{"formula": "Cu deposited on CdTe (110)", "xc": "r2SCAN with HSE06 band edges", "remark": "this method failed a lab check: a barrier's change between two contacts on one III–V crystal; this method failed a lab check: a barrier's change between two nitrides or other such compounds on Si or Ge", "electron barrier height [eV]": 0.139, "hole barrier height [eV]": 1.10, "experiment": "Cu on CdTe: Schottky barrier for electrons 0.82 eV (300 K, n-type, highest reported value), Schottky barrier for holes 0.65 eV (p-type, Br2-methanol-etched surface)"}
{"formula": "Sr₂Pt₄AgSb₃", "sg": "P4̄m2, #115", "case": "uniaxial strain ∥ [001]: -4.5%, transverse dimensions constant", "xc": "r2SCAN meta-GGA", "avg. NN distance r_NN [angstrom]": 2.746, "shortest Pt–neighbor distance in the first coordination shell [angstrom]": 2.519, "largest Pt–ligand distance in the first coordination shell [angstrom]": 2.647}
{"formula": "bismuth oxyiodate", "sg": "Pca2₁, #29", "case": "C_O defect, crystallographic site 4a located at 0.15, 0.7, 0.23", "xc": "r2SCAN+rVV10 with HSE06 band edges", "remark": "further charges may be stable", "ZPL (h⁺ capture at q = +1) [eV]": 2.16, "ΔE_b (classical, nonradiative hole capture, q = +1) [eV]": 0.03}
{"formula": "CdZnSe₂", "sg": "Cm, #8", "xc": "r2SCAN+rVV10", "m_h* along b [m₀]": 0.35, "m_h* (26° from c*) [m₀]": 0.79, "hole effective mass at 26 degrees from the crystallographic a direction [m₀]": 1.7}
{"formula": "Sr₂Ca₅Ni₂", "sg": "Cmce, #64", "xc": "r2SCAN meta-GGA", "formation energy per atom [eV atom⁻¹]": 0.00}
{"formula": "NaSc₈TaW₃C₉F₆", "sg": "Cm, #8", "xc": "r2SCAN meta-GGA", "ρ_calc [g cm⁻³]": 6.28, "decomposition energy ΔE_d (compound minus competing phases) [meV atom⁻¹]": 2, "cohesive energy (E_coh) [eV atom⁻¹]": 6.64}
{"formula": "Rb₃K₅H₈", "sg": "R3̄m, #166", "xc": "r2SCAN meta-GGA", "calculated E_g^dir [eV]": 3.38}
{"formula": "Ti₂AlC MAX phase", "xc": "r2SCAN, harmonic", "remark": "the same as without the splitting, since it is a metal in r²SCAN", "highest vibrational frequency at Γ including longitudinal-transverse optical splitting [1/cm]": 650}